| Crystal | Symmetry | Theory | Result | measured |
|---|---|---|---|---|
| cubic RbMnCl3 | - | r2SCAN+U | shear modulus 19.2 GPa; Young's modulus 48.7 GPa; Poisson ratio 0.27; density 3.14 g/cm³; hydrostatic bulk modulus 35.1 GPa; universal anisotropy index 0.01 | RbMnCl3 (hexagonal, hexagonal BaTiO3 type, P63/mmc): density = 3.09 g/cm³ (pycnometry) |
| PtGaGe | F-43m | r²SCAN | shear modulus 24 GPa; Young's modulus 68 GPa | - |
| FeNi3Si8 | Pm-3m | r²SCAN | shear modulus 85 GPa; Young's modulus 221 GPa | - |
| Cs3CuO3 | P-1 | r2SCAN+U | shear modulus 12 GPa; Young's modulus 31 GPa | - |
| FeOF3 | P-1 | r2SCAN+U+rVV10 | shear modulus 18.3 GPa; Young's modulus 45.3 GPa; Poisson ratio 0.24; density 2.85 g/cm³; hydrostatic bulk modulus 9.9 GPa; universal anisotropy index 20 | - |
| Y2Ni2Cu | Immm | PBEsol | shear modulus 29 GPa; Young's modulus 81 GPa | - |
| MnAgZn2 | P4/mmm | r²SCAN | shear modulus 38.4 GPa; Young's modulus 102 GPa; Poisson ratio 0.33; density 8.14 g/cm³; hydrostatic bulk modulus 101 GPa; universal anisotropy index 2.4 | - |
| Y4CoSc3W4O24 | P1 | r2SCAN+rVV10 | shear modulus 89 GPa; Young's modulus 228 GPa | - |
| Sc3CoC4 | Immm | r²SCAN | shear modulus 132 GPa; Young's modulus 318 GPa | - |
| Rh2PtGa | P4/mmm | r²SCAN | shear modulus 85.1 GPa; Young's modulus 228 GPa; Poisson ratio 0.34; density 13.8 g/cm³; hydrostatic bulk modulus 239 GPa; universal anisotropy index 1.2 | - |
| Co3Ni4Pt | P4/mmm | LDA | shear modulus 117 GPa; Young's modulus 306 GPa | - |
| LiMgTa2HO4 | P-6c2 | r²SCAN | shear modulus 88 GPa; Young's modulus 220 GPa | - |
| Ca2AgGa3 | Cm | r²SCAN | shear modulus 35 GPa; Young's modulus 88 GPa | - |
| KAuC2 | P4/mmm | r²SCAN | shear modulus 19.3 GPa; Young's modulus 49.9 GPa; Poisson ratio 0.29; density 4.60 g/cm³; hydrostatic bulk modulus 21.5 GPa; universal anisotropy index 55 | - |
| MoPt | Pmma | r²SCAN | shear modulus 150 GPa; Young's modulus 385 GPa | - |
| cubic perovskite CsSnBr3 | - | r²SCAN | shear modulus 10 GPa; Young's modulus 26 GPa | - |
| Ba2AgBi | Fm-3m | r2SCAN+rVV10 | shear modulus 18.0 GPa; Young's modulus 45.4 GPa; Poisson ratio 0.26; density 6.76 g/cm³; hydrostatic bulk modulus 31.2 GPa; universal anisotropy index 0.03 | - |
| Y3Ir2Cu2Si4 | Immm | r²SCAN | shear modulus 85.1 GPa; Young's modulus 212 GPa; Poisson ratio 0.24; density 7.64 g/cm³; hydrostatic bulk modulus 138 GPa; universal anisotropy index 0.11 | - |
| BaCaPtSi3 | Fmmm | r²SCAN | shear modulus 38.8 GPa; Young's modulus 98.8 GPa; Poisson ratio 0.27; density 5.38 g/cm³; hydrostatic bulk modulus 69.5 GPa; universal anisotropy index 0.91 | - |
| BaCaMg4N4 | P-3m1 | r²SCAN | shear modulus 70 GPa; Young's modulus 170 GPa | - |
| HfZr2N | Immm | r²SCAN | shear modulus 60.5 GPa; Young's modulus 160 GPa; Poisson ratio 0.32; density 8.59 g/cm³; hydrostatic bulk modulus 146 GPa; universal anisotropy index 3.6 | - |
| Sc6SbS4 | Cmcm | r²SCAN | shear modulus 44 GPa | - |
| Sr3AlBi3 | Cmce | r2SCAN+rVV10 | shear modulus 18.7 GPa; Young's modulus 47.5 GPa; Poisson ratio 0.27; density 6.07 g/cm³; hydrostatic bulk modulus 34.6 GPa; universal anisotropy index 0.18 | - |
| MnRh4CuGa2 | P4/mmm | r²SCAN | shear modulus 86.1 GPa; Young's modulus 227 GPa; Poisson ratio 0.32; density 10.4 g/cm³; hydrostatic bulk modulus 207 GPa; universal anisotropy index 0.84 | - |
| W4Mn | I4/m | r²SCAN | shear modulus 113 GPa; Young's modulus 295 GPa; Poisson ratio 0.30; density 17.1 g/cm³; hydrostatic bulk modulus 251 GPa; universal anisotropy index 0.02 | - |
| La8Ge3PTe4 | R-3m | r2SCAN+rVV10 | shear modulus 35.9 GPa; Young's modulus 90.0 GPa; Poisson ratio 0.25; density 6.06 g/cm³; hydrostatic bulk modulus 60.8 GPa; universal anisotropy index 1.2 | - |
| Mg3W2Al18 | Fd-3m | r²SCAN | shear modulus 67.4 GPa; Young's modulus 165 GPa; Poisson ratio 0.23; density 3.97 g/cm³; hydrostatic bulk modulus 100 GPa; universal anisotropy index 0.04 | - |
| Mg4Ir2AlSi | P-6m2 | r²SCAN | shear modulus 59.1 GPa; Young's modulus 150 GPa; Poisson ratio 0.27; density 6.53 g/cm³; hydrostatic bulk modulus 101 GPa; universal anisotropy index 0.30 | - |
| Y8GeSi7 | C2 | r²SCAN | shear modulus 69 GPa; Young's modulus 166 GPa | - |
| Y2RuSn | P4/mmm | r²SCAN | shear modulus 31.7 GPa; Young's modulus 83.9 GPa; Poisson ratio 0.33; density 7.06 g/cm³; hydrostatic bulk modulus 79.1 GPa; universal anisotropy index 1.0 | - |
| Mn3Sn(PO4)4 | Pm | r2SCAN+U | shear modulus 40.6 GPa; Young's modulus 93.9 GPa; Poisson ratio 0.16; density 3.84 g/cm³; hydrostatic bulk modulus 45.1 GPa; universal anisotropy index 0.84 | - |
| S3O7 | P1 | r²SCAN | shear modulus 3 GPa; Young's modulus 9 GPa | - |